Calculated properties

r2SCAN+rVV10 run on NaTl5Cl6 (C2/m) finished: splitting of the top two valence bands = 0.20 eV
PBEsol+DMFT run on YRu₂P₂ (I4/mmm, no. 139) finished: max. long-lived d moment (PM state) = 0.073 μB, max. instantaneous d moment = 1.440 μB, mass enhancement m*/m = 1.072
r²SCAN run on SrPtSi (P2₁3, no. 198), neutral vacancy on the Sr sublattice (VSr), Sr-rich finished: defect formation energy without geometry optimisation = 3.58 eV, net moment change = 0.0 μB
HSE06 run on AgHg₂BSe₄ (I4̄, no. 82) finished: calculated direct gap E_g^dir = 0.67 eV, calculated electronic band gap E_g with SOC included = 0.57 eV, calculated minimum direct band gap with spin-orbit coupling = 0.57 eV
r²SCAN run on Sc4PdGaAl2 (R-3m) finished: magnitude of the Ga quadrupole coupling constant = 2.83 MHz, position of the highest-frequency peak in the gallium NQR spectrum = 1.42 MHz, Al-site V_zz = 0.11 ×10²¹ V/m², η_Q(Al) = 0.00, magnitude of the Al quadrupole coupling constant = 0.403 MHz, position of the highest-frequency peak in the aluminum NQR spectrum = 0.121 MHz
r2SCAN+U run on YMnAlO₅ (Pbam, no. 55), (101) surface, terminated by a half layer of O, with a half layer of Al, a half layer of Al, YO₄, a half layer of O and 2 Mn beneath finished: offset of occupied surface levels above the VB edge = 0.80 eV, E_CBM − E_SS (lowest unoccupied surface state) = 0.75 eV, scalar surface stress ½ Tr f (positive if tensile) = 1.2 N/m
r2SCAN+rVV10 run on KLa₄Te₅ (Immm, no. 71) finished: average interband ε₂ between 800 and 2500 nm = 9.0
r²SCAN run on anatase-type TaNO, -1.5% biaxial strain in the (001) plane finished: lowest optical-branch frequency at the BZ center (negative for an imaginary mode) = 111.2 cm-1